Mo2Pd3 in I4/mmm
functional: r²SCAN
formation energy per atom: -0.02 eV per atom

ordered W0.5Mo0.5O3 in No. 123
functional: PET-OMAD-S (machine-learned potential)
elastic stiffness coefficient c44: 64.14 GPa
Poisson's ratio (Voigt–Reuss–Hill average): 0.275
polycrystalline longitudinal sound velocity: 8.239 km/s
aggregate shear-wave velocity VS: 4.591 km/s
Debye temperature ΘD from the average sound velocity: 636.0 K

ErMoO4F in No. 14, at 600 K
functional: r²SCAN
κL along a in a single 100 nm grain: 1.4 W m⁻¹ K⁻¹
lattice thermal conductivity κL of an individual 100 nm crystallite along the b axis: 1.3 W m⁻¹ K⁻¹
lattice thermal conductivity along the c axis within a single 100 nm grain: 1.5 W m⁻¹ K⁻¹

ZrSn2S4Se2 in No. 8, +0.8% uniaxial strain along [010]
functional: HSE06+D3
CBM effective mass: 0.68 m₀

Pt7BiSb2 in No. 139
functional: r²SCAN
shear modulus of elasticity: 30.9 GPa
Young's modulus E: 87.5 GPa
transverse contraction ratio: 0.42
density: 16.1 g/cm^3
bulk modulus (K): 172 GPa
universal elastic anisotropy (AU): 4.8

TaMnCoAl in No. 216
functional: r²SCAN
electron–LO-phonon coupling constant αe: 0.278
binding energy of the electron polaron: 11 meV
electron polaron mass: 1.3 m₀
hole Fröhlich parameter αh: 0.219
Eb (hole polaron): 8.7 meV
effective mass of the hole polaron: 0.89 m₀

Er2OsCd in P4/mmm
functional: r2SCAN+rVV10
formation energy per atom: -0.41 eV per atom

MgMn3Pt12 in P4/mmm
functional: r²SCAN
abs(m_spin) on Mn (SOC): 4.05 Bohr magnetons
total spin mag. moment incl. SO coupling: 13.19 μB per formula unit

B2 YbTl, neutral Yb monovacancy, Yb-rich
functional: r²SCAN
E_form: 1.72 eV

CaLa2Te3 in No. 71
functional: r2SCAN+rVV10
unscreened plasma energy of the conduction electrons: 3.81 eV
minimum Drude plasma frequency over polarization directions: 2.97 eV
lowest plasmon energy: 10.10 eV
percentage of solar radiation absorbed by an opaque slab: 62 %
luminous transmittance T_lum for a 10 nm thin film: 78 %
spectral width of the hyperbolic regime: 0.00 eV

Mg3Ti2O7 in Cmc21
functional: r²SCAN
elastic modulus c44: 60.4 GPa
elastic modulus c55: 82.9 GPa
elastic modulus c66: 107 GPa

Y3ScO6 in No. 206, Zr-for-Sc substitution
functional: r2SCAN with HSE06 band edges
remark: further charges may be stable
donor level (0/+1) above Ev: 4.51 eV
donor level (0/+1) below Ec: 0.86 eV